First-principles data

Formula  Space group  Method  Result
Nb2Ba4O9  P63/m  DFT (PBEsol)  unit-cell volume (30 atoms) 524.1 Å³
AuPd8  I4/mmm  PET-MAD-S 1.6 (machine-learned potential)  unit-cell volume (Z = 2) 274.6 Å³
Ni8Y3La  R3m  DFT (r2SCAN)  unit-cell volume (hexagonal axes, 36 atoms) 552.6 Å³
Mg3Ba2Ge  R-3m  OFR2  unit-cell volume (hexagonal axes, 18 atoms) 519.5 Å³; volume per atom 28.86 Å³
MoHfN2  P4/mmm  optB88-vdW  unit-cell volume (Z = 1) 44.33 Å³; volume per atom 11.08 Å³
magnesium chromate(VI)  Cmcm  DFT (r2SCAN)  unit-cell volume (Z = 4) 288.2 Å³
AlGaPtPd  P21  DFT (r2SCAN)  unit-cell volume 116.7 Å³; number of atoms in the cell 8
NiPdFe2Mn2  P2/m  DFT-LDA  unit-cell volume 63.95 Å³; number of formula units Z 1
chalcopyrite zinc germanium diphosphide  I-42d  DFT (r2SCAN)  unit-cell volume 318.9 Å³; number of atoms in the cell 16
AgCd2AlTe4  I-42m  DFT (r2SCAN)  unit-cell volume (Z = 2) 526.8 Å³
InMoO4  P21/c  PET-OMat-S (machine-learned potential)  unit-cell volume (24 atoms) 297.5 Å³
Mg3SbN  Pm-3m  DFT (r2SCAN)  unit-cell volume (5 atoms) 81.95 Å³
WZnSrBaO6  F-43m  DFT (PBEsol)  unit-cell volume 515.1 Å³; number of atoms in the cell 40
Sb4NI  P3m1  rev-vdW-DF2  unit-cell volume (Z = 2) 314.9 Å³
MgGeSi2N4  I-4  PET-OMat-S (machine-learned potential)  unit-cell volume 186.5 Å³; number of formula units Z 2
Cu4Pd  I4/m  vdW-DF-C09  unit-cell volume (10 atoms) 120.4 Å³